Simulation summary

When orthorhombic La2Cu3Ge (Pmm2, orthorhombic) is calculated with r2SCAN, the cell volume is 129.4 Å³ and the number of atoms in the cell is 6.

We ran HSE06 on monoclinic NaLa2InTe4 (P2/m, monoclinic) and found that its unit cell volume is 291.1 Å³ and its number of formula units Z is 1.

We ran TM on cubic HfGe (Fm-3m, cubic) and found that its conventional cell volume (8 atoms) is 154.9 Å³.

We ran HSE06+D3 on C8H6Se2 (P21/c) and found that its cell volume V is 406.5 Å³ and its number of atoms in the cell is 32.

When tetragonal Li2ScBO4 (I-4, tetragonal) is calculated with PBEsol, the conventional cell volume (16 atoms) is 154.3 Å³.

When rock-salt zirconium(IV) carbide (Fm-3m, cubic) is calculated with PBE, the cell volume V is 104.5 Å³ and the number of atoms in the cell is 8.

We ran BLYP on palladium and found that its conventional cell volume (4 atoms) is 65.44 Å³.

We ran PBEsol on cubic Mg4PbSiO8 (F-43m, cubic) and found that its unit cell volume is 602.7 Å³ and its number of formula units Z is 4.

We ran LDA on tetragonal CuAl3 (P4/mmm, tetragonal) and found that its conventional cell volume is 56.98 Å³ and its number of atoms in the cell is 4.

When orthorhombic Li6Ba8Mg2NF23 (Immm, orthorhombic) is calculated with r2SCAN, the cell volume (80 atoms) is 1045 Å³ and the volume per atom is 13.06 Å³.

When rhombohedral NaAuClBr (R3m, rhombohedral) is calculated with MACE-MPA-0 (machine-learned potential), the unit cell volume (hexagonal axes) is 367.5 Å³, the number of formula units Z is 3 and the volume per atom is 30.62 Å³.

When rhombohedral NaWO2 (R-3m, rhombohedral) is calculated with LDA, the unit cell volume (hexagonal axes) is 120.0 Å³ and the number of formula units Z is 3.

We ran PBEsol on tetragonal ordered CsCaP0.5Sb0.5 (P4mm, tetragonal) and found that its unit cell volume (6 atoms) is 226.0 Å³ and its volume per atom is 37.66 Å³.

When monoclinic Tl2Mn2ZrSe4 (C2/m, monoclinic) is calculated with r2SCAN, the unit cell volume is 445.3 Å³, the number of formula units Z is 2 and the volume per atom is 24.74 Å³.

We ran MACE-MPA-0 (machine-learned potential) on hexagonal silicon diphosphate (P6_3/m, hexagonal) and found that its volume of the conventional unit cell (Z = 2) is 240.4 Å³.

When Ga2InP3 (P3m1) is calculated with PBE, the unit cell volume is 137.5 Å³, the number of formula units Z is 1 and the volume per atom is 22.92 Å³.